Calculated properties

Crystal; Symmetry; Functional; Result
C5H4O4; Cmcm; r2SCAN+rVV10; "Bader volume averaged over C sites 7.6 Å3; Bader volume averaged over H sites 5.8 Å3; Bader volume averaged over O sites 16.2 Å3"
Ba5Al5Ge; P-6m2; DFT (r2SCAN); "Bader volume averaged over Ba sites 30.8 Å3; Bader volume averaged over Al sites 27.7 Å3; Bader volume averaged over Ge sites 53.9 Å3"
CrGeON; P4/nmm; r2SCAN+rVV10; "Bader volume averaged over Cr sites 9.7 Å3; Bader volume averaged over Ge sites 16.1 Å3; Bader volume averaged over O sites 12.5 Å3; Bader volume averaged over N sites 13.8 Å3"
Tb2Co(SO4)2(TeO3)2; P-1; r2SCAN+U; "Bader volume averaged over Tb sites 13.6 Å3; Bader volume averaged over Co sites 8.8 Å3; Bader volume averaged over Te sites 19.2 Å3; Bader volume averaged over S sites 3.5 Å3; Bader volume averaged over O sites 14.7 Å3"
CaY2S4; Cmcm; DFT (r2SCAN); "Bader volume averaged over Ca sites 14.1 Å3; Bader volume averaged over Y sites 14.3 Å3; Bader volume averaged over S sites 31.0 Å3"
Rb8O3I2; C2/m; r2SCAN+rVV10; "Bader volume averaged over Rb sites 30.4 Å3; Bader volume averaged over O sites 22.6 Å3; Bader volume averaged over I sites 63.8 Å3"
Ca5In6; Immm; DFT (r2SCAN); "Bader volume averaged over Ca sites 15.7 Å3; Bader volume averaged over In sites 39.5 Å3"
La2Pd6Sb3; P-62m; DFT (r2SCAN); "Bader volume averaged over La sites 22.4 Å3; Bader volume averaged over Pd sites 20.9 Å3; Bader volume averaged over Sb sites 23.1 Å3"
La4PdZn; F-43m; DFT (r2SCAN); "Bader volume averaged over La sites 29.8 Å3; Bader volume averaged over Pd sites 30.2 Å3; Bader volume averaged over Zn sites 29.1 Å3"
ScZrAuIn; P4mm; DFT (r2SCAN); "Bader volume averaged over Sc sites 12.1 Å3; Bader volume averaged over Zr sites 16.8 Å3; Bader volume averaged over Au sites 26.2 Å3; Bader volume averaged over In sites 27.9 Å3"
Sc4AlC2S; P-6m2; DFT (r2SCAN); "Bader volume averaged over Sc sites 10.5 Å3; Bader volume averaged over Al sites 32.6 Å3; Bader volume averaged over C sites 17.9 Å3; Bader volume averaged over S sites 22.8 Å3"
TaNbMo2B4; Amm2; DFT (r2SCAN); "Bader volume averaged over Ta sites 12.2 Å3; Bader volume averaged over Nb sites 11.9 Å3; Bader volume averaged over Mo sites 13.4 Å3; Bader volume averaged over B sites 8.8 Å3"
CsLiPbBr4; P21/m; r2SCAN+rVV10; "Bader volume averaged over Cs sites 39.9 Å3; Bader volume averaged over Li sites 3.5 Å3; Bader volume averaged over Pb sites 25.2 Å3; Bader volume averaged over Br sites 40.1 Å3"
VPt6Sb; P4/mmm; DFT (r2SCAN); "Bader volume averaged over V sites 9.3 Å3; Bader volume averaged over Pt sites 16.9 Å3; Bader volume averaged over Sb sites 15.2 Å3"
Mn3Fe4V6O24; P-1; r2SCAN+U; "Bader volume averaged over Mn sites 11.1 Å3; Bader volume averaged over Fe sites 7.7 Å3; Bader volume averaged over V sites 7.4 Å3; Bader volume averaged over O sites 14.8 Å3"
CuScSnTeSe2; Cmcm; DFT (r2SCAN); "Bader volume averaged over Cu sites 13.8 Å3; Bader volume averaged over Sc sites 11.3 Å3; Bader volume averaged over Sn sites 23.9 Å3; Bader volume averaged over Te sites 34.7 Å3; Bader volume averaged over Se sites 30.4 Å3"
BaGd2Te4; Pnma; r2SCAN+rVV10; "Bader volume averaged over Ba sites 28.7 Å3; Bader volume averaged over Gd sites 19.0 Å3; Bader volume averaged over Te sites 46.2 Å3"
Fr2TlYBr6; Fm-3m; r2SCAN+rVV10; "Bader volume averaged over Fr sites 49.5 Å3; Bader volume averaged over Tl sites 29.2 Å3; Bader volume averaged over Y sites 14.4 Å3; Bader volume averaged over Br sites 43.5 Å3"
PbSiH2F8; C2/m; r2SCAN+rVV10; "Bader volume averaged over Pb sites 22.0 Å3; Bader volume averaged over Si sites 2.3 Å3; Bader volume averaged over H sites 0.8 Å3; Bader volume averaged over F sites 13.9 Å3"
ZrPtGa2; Cmcm; DFT (r2SCAN); "Bader volume averaged over Zr sites 14.7 Å3; Bader volume averaged over Pt sites 22.7 Å3; Bader volume averaged over Ga sites 14.9 Å3"
V2RuC; R-3m; DFT (r2SCAN); "Bader volume averaged over V sites 8.7 Å3; Bader volume averaged over Ru sites 18.0 Å3; Bader volume averaged over C sites 9.9 Å3"
Tl2SrI8; C2/m; r2SCAN+rVV10; "Bader volume averaged over Tl sites 26.8 Å3; Bader volume averaged over Sr sites 20.7 Å3; Bader volume averaged over I sites 53.8 Å3"
PdPt4; Immm; DFT (r2SCAN); "Bader volume averaged over Pd sites 13.7 Å3; Bader volume averaged over Pt sites 15.6 Å3"
Ba3Sc(CO3)F7; Cmcm; DFT (r2SCAN); "Bader volume averaged over Ba sites 23.5 Å3; Bader volume averaged over Sc sites 8.2 Å3; Bader volume averaged over C sites 2.9 Å3; Bader volume averaged over O sites 15.7 Å3; Bader volume averaged over F sites 14.4 Å3"